According to DFT-r2SCAN, the cesium vanadium fluoride CsVF₃ (space group R3̄m) has a density of 4.71 g/cm³, a signed distance to the hull of all other phases (positive above) of -21 meV atom⁻¹ and a cohesive energy of 4.67 eV atom⁻¹. At the r2SCAN+rVV10 level, ordered ReTe₁.₅S₀.₅ (space group P1̄) shows a density of 8.99 g/cm³ and a cohesive energy of 4.60 eV atom⁻¹. At the DFT (LDA) level, the aluminum oxide Al₂O₃ (space group R3m) (+1.6% [0001] uniaxial strain) shows a calculated minimum vertical band gap of 4.363 eV. Experiment gives unstrained Al2O3 (α, corundum, R-3c) a band gap of 8.75 eV. At the DFT-PBE level, L21 YPd₂Sn shows a density of 8.88 g/cm³, a signed distance to the hull of all other phases (positive above) of 16 meV atom⁻¹, a cohesive energy of 4.56 eV atom⁻¹ and a density of states at the Fermi energy of 0.50 per eV per atom. At the DFT-r2SCAN level, RuBeP (space group F-43m) shows an E_form of -0.13 eV atom⁻¹. At the HSE06@PBE level, ordered Mg₀.₅Zn₀.₅Se (space group R3̄m) shows a calculated energy band gap of 1.15 eV. At the DFT-r2SCAN level, TbB₂C₂ (space group P4/mbm) shows an E_form of -0.54 eV atom⁻¹. According to DFT-HSE06, FrTlI₂Br₂ (space group C2/c) has a calculated direct band gap of 2.21 eV. At the DFT-r2SCAN level, ZrNb₅ intermetallic (space group P4/mmm) shows a density of 8.15 g/cm³, a signed distance to the hull of all other phases (positive above) of 44 meV atom⁻¹, a cohesive energy of 6.26 eV atom⁻¹ and a density of states at the Fermi energy of 1.51 per eV per atom. At the r2SCAN+D4 level, alpha-BiBr shows a density of 6.77 g/cm³ and a signed distance to the hull of all other phases (positive above) of 13 meV atom⁻¹. At the r2SCAN+rVV10 level, the sodium gallium telluride NaGaTe₂ (space group I4/mcm) (remark: without LO-TO splitting) shows a highest optical phonon frequency at Γ of 233 cm-1. According to PET-OMAD-S (machine-learned potential), Al6P5N (space group P31m) has a compression modulus of 94 GPa.